Task: estimate the DFT (LDA) result for B2 HfPt (space group Pm-3m).
Answer: unit cell volume (Z = 1) 34.85 Å³

Q: What does DFT-r2SCAN give for ThZn2 (space group P6/mmm)?
A: The unit cell volume is 64.29 Å³, the number of formula units Z is 1 and the volume per atom is 21.43 Å³.

Task: estimate the DFT-r2SCAN result for TiW7 (space group Im-3m).
Answer: unit cell volume 253.1 Å³ and number of atoms in the cell 16

Q: What does SCAN give for clinopyroxene LiCrGe2O6 (space group P2_1/c)?
A: The unit cell volume is 432.4 Å³ and the number of formula units Z is 4.

Task: estimate the BEEF-vdW result for Ti2AlC MAX phase (space group P63/mmc).
Answer: unit cell volume (8 atoms) 111.4 Å³ and volume per atom 13.93 Å³

Task: estimate the r²SCAN+rVV10 result for Cs3Ni2P2 (space group C2/m).
Answer: unit cell volume 391.6 Å³, number of atoms in the cell 14 and volume per atom 27.97 Å³

Task: estimate the PET-OMat-S (machine-learned potential) result for HgIn4Sb4S (space group R3m).
Answer: unit cell volume (hexagonal axes, Z = 3) 1047 Å³ and volume per atom 34.89 Å³

Q: What does PET-MAD-S 1.6 (machine-learned potential) give for SnGe2Si3N8 (space group Cc)?
A: The unit cell volume (56 atoms) is 671.3 Å³.

Q: What does DFT-HSE06 give for CaCu2Te2 (space group P-3m1)?
A: The unit cell volume is 121.3 Å³ and the number of atoms in the cell is 5.

Q: What does PET-OMAD-S (machine-learned potential) give for HfRuIrGa (space group F-43m)?
A: The unit cell volume (16 atoms) is 241.1 Å³.

Q: What does PBE+D3(BJ) give for SnReS3Se (space group P3m1)?
A: The unit cell volume is 121.8 Å³ and the number of atoms in the cell is 6.

Task: estimate the DFT-r2SCAN result for KZr18C9Br18 (space group P-3m1).
Answer: unit cell volume (Z = 1) 1101 Å³

Q: What does PBE+D3(BJ) give for Sb2O3 (diantimony trioxide) (space group P-3m1)?
A: The unit cell volume (5 atoms) is 72.48 Å³.

Task: estimate the r²SCAN+rVV10 result for C6H14F4N2O2Zr (space group P-1).
Answer: unit cell volume 506.3 Å³ and number of atoms in the cell 58

Q: What does DFT-r2SCAN give for CaPtSi (space group P2_13)?
A: The unit cell volume is 255.4 Å³, the number of formula units Z is 4 and the volume per atom is 21.28 Å³.

Task: estimate the DFT-r2SCAN result for Ru3GeSi2 (space group P4/mmm).
Answer: unit cell volume (Z = 1) 76.93 Å³

Q: What does SCAN give for TlCl (thallous chloride) (space group Cmcm)?
A: The unit cell volume (8 atoms) is 242.7 Å³.

Task: estimate the rev-vdW-DF2 result for Pb2HgS2Cl2 (space group C2/m).
Answer: unit cell volume 401.3 Å³ and number of atoms in the cell 14

Task: estimate the DFT-PBEsol result for TaNbMo2Co10Al2 (space group Imm2).
Answer: unit cell volume 378.2 Å³ and number of formula units Z 2

Q: What does PBE+D3(BJ) give for GaS (space group R-3m)?
A: The unit cell volume (hexagonal axes, 12 atoms) is 258.1 Å³.

Task: estimate the vdW-DF3-opt1 result for HfTi3S3Se5 (space group Pm).
Answer: unit cell volume 252.2 Å³ and number of formula units Z 1

Task: estimate the PET-OMAD-S (machine-learned potential) result for In5NP4 (space group I-4).
Answer: unit cell volume 460.8 Å³ and number of atoms in the cell 20

Q: What does rVV10 give for Bi2Cl2I3Br (space group P1)?
A: The unit cell volume is 309.7 Å³ and the number of formula units Z is 1.

Q: What does optPBE-vdW give for L12 NbIr3?
A: The unit cell volume is 61.04 Å³ and the number of formula units Z is 1.

Task: estimate the MACE-MPA-0 (machine-learned potential) result for TaPd2Cu (space group P4/mmm).
Answer: unit cell volume (Z = 1) 60.68 Å³ and volume per atom 15.17 Å³

Task: estimate the DFT (LDA) result for beta-quartz germanium oxide.
Answer: unit cell volume (9 atoms) 144.0 Å³ and volume per atom 16.00 Å³

Task: estimate the r²SCAN+rVV10 result for rock-salt chromium(III) nitride (space group Fm-3m) (remark: not the ground state).
Answer: unit cell volume 72.94 Å³ and number of formula units Z 4

Q: What does DFT-r2SCAN give for HgCd3S2Se2 (space group P3m1)?
A: The unit cell volume (8 atoms) is 218.7 Å³.

Task: estimate the DFT-PBEsol result for LaGaOSe2 (space group P4/nmm).
Answer: unit cell volume 207.6 Å³, number of formula units Z 2 and volume per atom 20.76 Å³

Task: estimate the r²SCAN+U result for Rb2CrCl2F4 (space group I4/mmm).
Answer: unit cell volume (18 atoms) 371.2 Å³ and volume per atom 20.62 Å³

Q: What does PET-OMat-S (machine-learned potential) give for InGa6Sb7 (space group R3m)?
A: The unit cell volume (hexagonal axes, Z = 3) is 1299 Å³.

Q: What does r²SCAN+rVV10 give for SbTe3 (space group P1)?
A: The unit cell volume (Z = 12) is 1634 Å³.